Calculated properties

Zr5CN4 (space group C2/m) by PBEsol -> unit cell volume (Z = 2) 240.1 Å³, volume per atom 12.01 Å³
LiCd (space group P-6m2) by PBE+D3(BJ) -> volume of the conventional unit cell 36.91 Å³, number of formula units Z 1
Ca<sub>5</sub>Mg (space group P-6m2) by r²SCAN+SOC -> cell volume V 240.4 Å³, number of formula units Z 1
Cs<sub>2</sub>NbF<sub>4</sub> (space group I4/mmm) by r²SCAN-L -> unit cell volume 279.7 Å³, number of formula units Z 2
BAl<sub>3</sub>Sb<sub>2</sub>As<sub>2</sub> (space group Amm2) by PBE+D4 -> unit cell volume (Z = 2) 371.9 Å³, volume per atom 23.24 Å³
CeRu4Sb12 (space group Im-3) by r2SCAN -> volume of the conventional unit cell 811.6 Å³, number of formula units Z 2
CdZnS<sub>2</sub> (space group Pmc2<sub>1</sub>) by PET-MAD-S 1.6 (machine-learned potential) -> cell volume V 178.4 Å³, number of formula units Z 2
Ba<sub>2</sub>Mg<sub>6</sub>Si<sub>3</sub> (space group P-62m) by LAK -> cell volume V 286.0 Å³, number of atoms in the cell 11
HgZnSTe (space group R3m) by Stillinger-Weber (force field) -> unit-cell volume (hexagonal axes) 619.6 Å³, number of formula units Z 6
Gd(SH)S (space group P2<sub>1</sub>/m) by r2SCAN -> conventional cell volume (Z = 2) 157.8 Å³
3C-Ag by rSCAN -> conventional cell volume (4 atoms) 68.97 Å³
La<sub>2</sub>O<sub>2</sub>Te (space group I4/mmm) by PBE -> volume of the conventional unit cell (10 atoms) 226.2 Å³
Sr<sub>6</sub>Ga<sub>5</sub>N (space group R-3c) by r2SCAN -> conventional cell volume (hexagonal axes) 1987 Å³, number of formula units Z 6
Ti2Pd3Ag (space group P4mm) by r2SCAN -> unit cell volume (6 atoms) 93.66 Å³
InGa<sub>3</sub>Sb<sub>4</sub> (space group P3m1) by PBE -> unit cell volume 506.1 Å³, number of formula units Z 2
PbCuF<sub>4</sub> (space group C2/m) by SevenNet-l3i5 (machine-learned potential) -> volume of the unit cell 192.2 Å³, number of formula units Z 2
B3 BeS by r2SCAN -> unit-cell volume (8 atoms) 115.4 Å³, volume per atom 14.42 Å³
hexagonal WO3 (space group P6/mmm) by r2SCAN -> cell volume 179.6 Å³, number of atoms in the cell 12
Cr2WMoN4 (space group P-6m2) by PBEsol -> unit cell volume 71.96 Å³, number of atoms in the cell 8, volume per atom 8.995 Å³
MgZr<sub>4</sub>InN<sub>2</sub> (space group P-6m2) by r2SCAN -> cell volume V 142.5 Å³, number of atoms in the cell 8
TiRuCN (space group I-4m2) by SCAN -> conventional cell volume (Z = 4) 156.2 Å³
Zr4SSe6Te (space group P3m1) by PBE+D3(BJ) -> unit cell volume 293.8 Å³, number of formula units Z 1, volume per atom 24.49 Å³
cubic perovskite RbHgF<sub>3</sub> (space group Pm-3m) by r²SCAN+rVV10 -> cell volume (Z = 1) 92.00 Å³
LiGaTe<sub>2</sub> (space group R3m) by rev-vdW-DF2 -> cell volume V (hexagonal axes) 304.2 Å³, number of atoms in the cell 12